Computed values

We ran r²SCAN on AlAmTeO6 [P-31c, trigonal] and found that its effective mass of electrons in the (001) plane is 23 m₀ and its electron m* (∥ c) is 16 m₀.
We ran r²SCAN with HSE06 band edges on the Sr_Ag defect in AgBi3O2(PO4)2 [P1, triclinic] (atomic chemical potentials pinned by the products of host decomposition) and found that its defect formation energy E^f for a mid-gap Fermi level is 2.05 eV.
When β-BaO2H2(001) on top of orthorhombic YF3(101) is calculated with r²SCAN+rVV10, the work of separation W_sep is 0.81 J m-2, the minimum atom–atom distance between film and substrate is 1.91 Å and the interface dipole is -0.63 eV.
In the lab, SiC (cubic, beta, F-43m) shows a formation enthalpy of -65.3 kJ/mol (298.15 K). We ran HSE06 on 8H-SiC and found that its formation enthalpy is -0.28 eV per atom.
We ran r²SCAN on K2(SH)(SeH) [Pm, monoclinic] and found that its self-trapping energy for holes is 0.61 eV and its depth of the hole polaron level is 2.19 eV.
We ran r²SCAN+rVV10 on Zn2MnWS6 [P3] and found that its formation enthalpy is -0.80 eV per atom.
Experimentally, As2Te3 (C2/m) has a band gap of 1.0 eV (298 K). We ran PBE0 on alpha-As2Te3 [C2/m, monoclinic] and found that its calculated band gap is 1.19 eV.
When MgCd4O5 [I-4] is calculated with PBEsol, the minimum optical phonon frequency ω_min at the Γ point (imaginary modes negative) is 77.21 cm-1, the isotropic average of the lattice thermal conductivity tensor at room temperature is 7.461 W/m-K, the lattice thermal conductivity perpendicular to the c axis at room temperature is 7.733 W/m-K and the direction-averaged lattice contribution to the thermal conductivity at room temperature with every element isotopically pure is 7.624 W/m-K.